Calculations on ordered NbMo0.5W0.5B (Pm, no. 6) with r2SCAN yield a unit cell volume of 77.42 Å³ and a number of atoms in the cell of 6.
With MACE-MPA-0 (machine-learned potential), we obtain for Co2Ni3PtCu8 (C2, no. 5) a unit cell volume of 333.9 Å³ and a number of atoms in the cell of 28.
Calculations on GeSi7 (R3, no. 146) with SevenNet-0 (machine-learned potential) yield a cell volume (hexagonal axes) of 458.7 Å³, a number of formula units Z of 3 and a volume per atom of 19.11 Å³.
Calculations on NaBaTiNbO6 (F-43m, no. 216) with r2SCAN yield a conventional cell volume of 501.1 Å³ and a number of formula units Z of 4.
Calculations on In2Ga2NAs3 (Cm) with SG4 yield a volume of the conventional unit cell (16 atoms) of 346.1 Å³.
With r2SCAN+SOC, we obtain for LaZn4Si3 (P4/mmm) a unit-cell volume of 143.1 Å³, a number of formula units Z of 1 and a volume per atom of 17.88 Å³.
With HSE06, we obtain for Zr2ZnAl3 (R-3m, no. 166) a conventional cell volume (hexagonal axes, Z = 3) of 312.0 Å³ and a volume per atom of 17.33 Å³.
Calculations on Ag2HgSnTe2S2 (C2, no. 5) with r2SCAN+rVV10 yield a unit cell volume (Z = 2) of 453.8 Å³ and a volume per atom of 28.36 Å³.